* hcp yttrium (P6₃/mmc): rev-vdW-DF2 elastic constant C11 68.8 GPa, elastic constant C13 23.9 GPa [observed: C11 79.51 GPa (α, hcp, single crystal, 300 K, adiabatic), C13 21 GPa (hcp, single crystal, 350 K)]
* orthorhombic CoFe₂O₄ (cobalt ferrite) (Imma): DFT-PBE (remark: in the model cell's axes, which needn't be the real crystal's) elastic constant C11 271 GPa, elastic constant C12 119 GPa, elastic constant C13 136 GPa, elastic constant C33 228 GPa, elastic constant C44 59.0 GPa, elastic constant C66 46.2 GPa
* rhombohedral AuB₄ (gold boride) (R-3m): DFT-PBEsol (remark: doubtful: the cell is unstable against strain in DFT) elastic constant C11 331.0 GPa, elastic constant C12 165.5 GPa, elastic constant C13 185.0 GPa, elastic constant C33 298.0 GPa, elastic constant C44 -129.6 GPa
* trigonal SbB₃P₂As₂ (P3m1): SevenNet-l3i5 (machine-learned potential) elastic constant C11 170.2 GPa, elastic constant C12 84.78 GPa, elastic constant C13 -4.11 GPa, elastic constant C33 72.23 GPa, elastic constant C44 -227.2 GPa
* In4GaNSb4 (R3m): PET-MAD-S 1.6 (machine-learned potential) elastic constant C11 46.72 GPa, elastic constant C12 57.52 GPa, elastic constant C13 31.54 GPa, elastic constant C33 99.58 GPa, elastic constant C44 14.80 GPa